| Formula | Space group | Method | Result |
|---|---|---|---|
| orthorhombic Hf3Co2CuAu2 | Ama2, #40 | PBEsol | unit cell volume 511.4 Å³; number of atoms in the cell 32 |
| tetragonal La2MgSb4 | P-4m2, #115 | r²SCAN+rVV10 | unit cell volume 213.9 Å³; number of atoms in the cell 7 |
| Ni3PdC | Pm-3m | MACE-MPA-0 (machine-learned potential) | unit cell volume (Z = 1) 54.34 Å³ |
| orthorhombic Ba3GeS5 | Pnma, #62 | AM05 | unit cell volume (Z = 4) 978.8 Å³ |